Computed values

VCu2LiSeS3 [Cm]; PBEsol; polycrystalline transverse sound velocity: 1.959 km/s; θD from the mean sound velocity: 234.9 K
In5NbHf6 [Cmmm]; r2SCAN; computed band gap with SOC: 0.00 eV
RbKPuBr6 [Cc]; r²SCAN+U; energy above the convex hull: 11 meV per atom; density: 4.31 g/cm^3
Ru3W [I4/mmm], recoil-free γ-ray resonance absorption by ruthenium-99; r2SCAN; site-averaged isomer shift δIS (rel. to Ru metal): 0.03 mm/s
NiCoTaB2 [I-4m2], (114)-oriented surface, nonmagnetic calculation; r2SCAN; work function: 4.53 eV
Fe10O11 [P-1]; r²SCAN+U; average Bader volume of Fe: 8.8 Å3; average Bader volume of O: 11.7 Å3
Au2BaGeSeS3 [P1]; r2SCAN (remark: signs depend on the cell's orientation); NLO coefficient d13: 19.2 pm/V; NLO coefficient d12: -14.2 pm/V; NLO coefficient d16: -6.29 pm/V; NLO coefficient d32: 5.83 pm/V; NLO coefficient d22: 5.64 pm/V; NLO coefficient d11: 4.72 pm/V
Cs7Zn12GaSe16 [P1]; r²SCAN+rVV10; total magnetic moment per atom: 0.00 μ_B/atom
a-Ge39P5Te56 (at.%); r²SCAN+rVV10 (remark: a learned potential made the glass; this method failed its lab check; its conductivities tend to be low); κAF(600 K): 0.153 W/m·K
Pb3La5 [P63/mcm], (10-10)-oriented surface, Pb termination above La; r2SCAN; site-projected magnetic moment of the outermost La atoms: 0.38 μ_B
Ti2O3F [Pnnm]; r²SCAN+U; energy above the convex hull: 22 meV per atom; density: 4.26 g/cm^3; vs expt.: Ti2O3F (rutile, P42/mnm): density 4.26 g/cm³ (X-ray density, X-ray cell)
olivine-type Mg2GeSe4, (100)-oriented surface; r2SCAN; surface ionization energy: 6.36 eV
RuCoNbSc [F-43m]; r2SCAN; heat of formation: -0.37 eV per atom
NiBa3O4 [R-3c]; r2SCAN; computed band gap: 1.14 eV
MgZn2BaSi2O8 [P-3]; CAM-B3LYP; c33: 196.0 GPa; c44: 59.94 GPa; Hill-averaged Poisson ratio: 0.269; longitudinal wave velocity of the polycrystalline aggregate: 6.690 km/s; polycrystalline transverse sound velocity: 3.764 km/s; θD from the mean sound velocity: 549.5 K
monoclinic wolframite-type copper tungstate [P2/c]; r2SCAN; total magnetic moment per atom: 0.00 μ_B/atom
Pd3Ca2Si [R-3m]; AM05; density of states N(E) averaged over approximately EF ± 0.4 eV: 0.372 states/eV per atom
K3Sb2(NO3)2F7 [C2/m]; r²SCAN+SOC; spin splitting ΔEVB: 0.00 meV; α (VB spin splitting): 0.00 eV Å; conduction band spin-splitting energy: 0.00 meV; conduction-band spin-splitting coefficient α: 0.00 eV Å
PaFe2PbO8 [I-4m2]; r²SCAN+U; Fe-projected spin moment magnitude from a calculation with spin-orbit coupling: 3.55 μ_B; net μ_spin (SOC): 0.19 μB per formula unit
Na2CuSiS4 [I-4]; HSE06; computed band gap: 1.49 eV
UCuCsTe3 [Cmcm]; r²SCAN+rVV10; centroid of the occupied U 5f PDOS (E_VBM = 0): -0.51 eV; number of electrons in occupied 5s states per Te atom: 1.7; centroid of the occupied Te 5s PDOS (E_VBM = 0): -10.67 eV; number of electrons in occupied 5p states per Te atom: 4.6; centroid of the occupied Te 5p PDOS (E_VBM = 0): -2.19 eV
Sr5Al2Sb6 [Pnma], Te on Sb's site, site 8d at 0.17 0.56 0.17, in the growth that favours it most; r²SCAN+rVV10 with HSE06 band edges (remark: further charges may be stable); formation energy at the VBM for charge state +1: 0.56 eV
GeWO5 [P-1]; r²SCANh; computed smallest valence-to-conduction band separation at the same k-point: 4.21 eV; computed band gap with SOC: 4.05 eV; density: 7.70 g/cm^3; formation energy ΔEcp relative to the most competing phases: 73 meV per atom
NbNiCsO2F4 [C2]; r²SCAN+U; number of electrons in occupied 2p states per O atom: 4.8; centroid of the occupied O 2p PDOS (E_VBM = 0): -2.05 eV; number of electrons in occupied 2p states per F atom: 5.7; centroid of the occupied F 2p PDOS (E_VBM = 0): -3.41 eV
C12H11CuIN3O [P-1]; r²SCAN+rVV10; electron effective mass for density of states calculations: 5.4 m_e; effective density of states in the conduction band at room temperature: 3.1e+20 per cm³; gap to the next-higher conduction band: 0.01 eV; effective hole mass for density of states calculations: 22 m_e; valence band effective density of states Nv at room temperature: 2.6e+21 per cm³; VB1–VB2 splitting: 0.02 eV
YAgSe2 [P-421m]; r2SCAN; electronic contribution to the dielectric constant: 7.84; ionic dielectric constant: 9.26; n: 2.80; linear birefringence: 0.127; below-bandgap Fresnel reflectance: 0.224; αel: 16.3 Å³ per formula unit
Li13Pd2 [P-1]; HSE06; density of states N(E) averaged over approximately EF ± 0.4 eV: 0.309 states/eV per atom
Pnma dinickel silicide (001) on a F-43m aluminum antimonide (110) substrate; r²SCAN+rVV10 with HSE06 band edges (remark: this method failed a lab check: a barrier's change between two metals on one substrate); Schottky barrier to the conduction band: 0.865 eV; Schottky barrier to the valence band: 0.689 eV
thallium antimony telluride [R-3m], (0001)-oriented surface, half a plane of Tl termination above Te, from the bulk band edges; HSE06; conduction band minimum below the vacuum level: 3.38 eV
Bi3In3Se8 [R-3m], Si at the Bi position, substituted fraction x = 1/6; r2SCAN; density of states N(E) averaged over approximately EF ± 0.4 eV: 0.213 states/eV per atom
L12 zirconium trialuminide; vdW-DF3-opt1; lowest q = 0 optical phonon frequency ν_opt (minus sign if imaginary): 206.8 cm^-1
Ni2Sc13 [P-1]; r2SCAN; Sc-3d N(EF) per eV per Sc atom: 0.91; Ni-3d N(EF) per eV per Ni atom: 0.27